Simulation summary

Formula; Space group; System; Functional; Remark; Result
TlAg2ReBr8; P2/m, no. 10; -; r2SCAN+rVV10; -; "in-plane m_e* 0.68 m₀; electron effective mass m_n* (density of states) 1.6 m₀; effective conduction band density of states (300 K) 4.9e+19 cm⁻³; ΔE to next CB (same spin) 0.43 eV; effective mass (holes) 0.34 m₀; in-plane hole effective mass m*_h,∥ 0.27 m₀"
YAgSe2; R-3m, no. 166; -; r2SCAN+rVV10; -; "V_zz at the Ag nucleus -19.0 ×10²¹ V/m²; η_Q(Ag) 0.00; V_zz at the Y nucleus 0.89 ×10²¹ V/m²; η_Q(Y) 0.00; V_zz at the Se nucleus 11.7 ×10²¹ V/m²; η_Q(Se) 0.00"
FeBO3; Pnma, no. 62; 600 K; r2SCAN+U; -; "a-axis lattice thermal conductivity 5.7 W/(m K); κ_ph ∥ b 5.6 W/(m K); lattice thermal conductivity κ_l in the c direction 5.0 W/(m K)"
tetragonal NbGa3 (112)/rhombohedral GeSb2Te4 (0001); -; -; r2SCAN+rVV10; -; shortest nearest-neighbour distance across the interface 2.83 Å
hexagonal Ti2AlC (0001)/orthorhombic Sb2Se3 (101); -; -; r2SCAN+rVV10; -; "shortest nearest-neighbour distance across the interface 2.45 Å; dipole potential step across the interface -0.365 eV"
K3NaO(NO2)2; Immm, no. 71; -; r2SCAN shifted to the HSE06 gap; -; "index of refraction for a-polarized light (589 nm) 1.48; refractive index for 589 nm light polarised parallel to the b-axis 1.68; RI at 589 nm (along c) 1.56"
NbSeBr3; P2/c, no. 13; -; r2SCAN + SOC; The undoped crystal's own electrons and holes change the coefficient by 10 μV/K or more up to 10¹⁹ per cm³ at 900 K, and the second set's often at heavier doping and lower temperature too. Those values hang on the gap, and on giving electrons and holes the same relaxation time. r2SCAN usually makes a gap too narrow. HSE06 gives these bands a gap of 1.68 eV; "Seebeck coefficient S of the undoped material in its most conductive direction at 600 K -530 uV/K; Seebeck coefficient S of the undoped material in its most conductive direction at 900 K -391 uV/K; 600 K undoped thermopower along the axis of second-highest σ 484 uV/K; 900 K undoped thermopower along the axis of second-highest σ 276 uV/K"
BiInSe3; R3m; Se vacancy, site 3a at 0 0 0.82; r2SCAN+rVV10 with HSE06 band edges; further charges may be stable; "(2+/0) charge transition level above the VBM 0.86 eV; (2+/0) charge transition level below the CBM 0.36 eV"